DFT results

HgZn<sub>7</sub>Se<sub>8</sub> (mercury zinc selenide) (space group Pm) by SevenNet-l3i5 (machine-learned potential) -> unit cell volume 392.9 Å³, number of formula units Z 1
TiTe (titanium telluride) (space group P-6m2) by OFR2 -> volume of the unit cell 41.55 Å³, number of atoms in the cell 2, volume per atom 20.78 Å³
B<sub>2</sub>NP (space group P-4m2) by GFN1-xTB (tight binding) -> unit cell volume 35.47 Å³, number of atoms in the cell 4, volume per atom 8.867 Å³
CaMg<sub>2</sub>CdTe<sub>4</sub> (calcium magnesium cadmium telluride) (space group I4/mmm) by PBEsol -> unit cell volume 443.8 Å³, number of formula units Z 2
CsCl-type CoFe by r2SCAN+rVV10 -> cell volume V 22.62 Å³, number of formula units Z 1
Ba<sub>2</sub>CaNbO<sub>9</sub>SrTa (space group P3m1) by AM05 -> unit cell volume (Z = 1) 229.8 Å³
MgZnBeS<sub>3</sub> (magnesium zinc beryllium sulfide) (space group P2<sub>1</sub>/c) by r2SCAN+rVV10 -> cell volume 829.4 Å³, number of formula units Z 8
L10 CuPd (space group P4/mmm) by PET-OMAD-S (machine-learned potential) -> conventional cell volume 25.97 Å³, number of atoms in the cell 2